First-principles data

ZrSnPtS₆ (P3m1) (shear strain of +2.25% between the [1-100] and [0001] directions) was studied in r2SCAN+D3(BJ) (remark: without LO-TO splitting), where its highest Γ-point phonon frequency equals 368 cm⁻¹.
ReF₅ (C2/c) was studied in HSE, where its calculated bandgap equals 2.65 eV.
γ0-Li₂ZnSiO₄ was studied in r²SCAN, where its rms displacement of Si along the a axis at 298 K equals 0.066 Å, its u_rms(Si) along b at 298 K equals 0.066 Å, its rms displacement of Si along c at 298 K equals 0.070 Å, its rms displacement of O along the a axis at 298 K equals 0.086 Å, its u_rms(O) along b at 298 K equals 0.082 Å and its rms displacement of O along c at 298 K equals 0.086 Å.
Within HSE, a Ti substitutional on Mg (Ti_Mg) in MgZn₇Se₈ (F-43m) (remark: further charges may be stable) is found to have a charge-state transition level (1+/2+) referenced to the VBM of 0.39 eV, a charge-state transition level (1+/2+) under the CBM of 2.10 eV, a charge-state transition level (0/1+) referenced to the VBM of 1.49 eV and a charge-state transition level (0/1+) under the CBM of 1.00 eV.
Within G0W0 from r2SCAN, CaIr2Al10 (Cmcm) is found to have an excited-electron lifetime at 2 eV from one-shot GW of 13.9 fs, a G0W0 electron inelastic mean free path at 2 eV of 5.5 nm, a G0W0 electron inelastic mean free path at 5 eV of 1.0 nm, a hot-hole lifetime at 2 eV (G0W0) of 13.7 fs and a hole λ_inel (2 eV, G₀W₀) of 4.59 nm.
Within r²SCAN, K₆ZnO₄ (P6₃mc) is found to have a hull distance of 0.0 meV per atom, a crystal binding energy relative to isolated atoms of 2.97 eV per atom and a D_calc of 3.01 g cm⁻³.
Within r²SCAN, Sc₅Ag₃ (P6₃/mcm) is found to have a Sc 3d orbital occupancy per atom of 1.8, a DOS-weighted average of E − EF over occupied Sc 3d states of -1.26 eV, an Ag 4d orbital occupancy per atom of 9.7 and a DOS-weighted average of E − EF over occupied Ag 4d states of -5.46 eV.
MnCuAu₅ (P4/mmm) was studied in r²SCAN, where its ΔEf equals -0.11 eV per atom.
a (105)-oriented Th₂Zr₂Ir surface (I4/mmm) was studied in r²SCAN, where its WF equals 3.24 eV.
Within r2SCAN+U+rVV10, Rb₃Mn₂GeCl₉ (P-3m1) is found to have a maximum spin moment within an atomic sphere of 4.44 Bohr magnetons.
Li₂CdGeSe₂Te₂ (C2) was studied in GGA-PBEsol, where its lowest ω_opt(Γ) (< 0 if imaginary) equals 43.07 cm⁻¹.
Within r2SCAN + SOC, Zr₄FeRh (P4/mcc) is found to have an iron orbital moment m_orb for S ∥ c of 0.024 Bohr magnetons.
Within HSE, YSe2 (C2/m) is found to have a volume per atom of 26.5 Å^3/atom.
Within r²SCAN, Yb₂Co₃Ga₉ (Cmcm) is found to have a Ga 4s orbital occupancy per atom of 1.0, a DOS-weighted average of E − EF over occupied Ga 4s states of -6.58 eV, a Ga 4p orbital occupancy per atom of 2.1 and a DOS-weighted average of E − EF over occupied Ga 4p states of -3.68 eV.
Within r²SCAN, a (110)-oriented cubic YSn₃ surface (terminated by half a layer of Sn, with YSn beneath) is found to have a γ_surf of 0.55 J m-2.
Within r2SCAN+rVV10 with HSE06 band edges, a N substitutional on Te (N_Te) in BaAgTeF (P4/nmm) (remark: further charges may be stable) is found to have an emission FWHM at 300 K for electron capture in charge state 0 of 0.38 eV.